{"compound": "NaBa3VO6", "space_group": "R-3c", "method": "PBE+U", "total magnetic moment per formula unit [μB]": 0.00}
{"compound": "Ag6SnF12", "space_group": "R-3", "method": "r2SCAN", "remark": "the magnetic order is undecided", "total magnetic moment per formula unit [μB]": 2.00}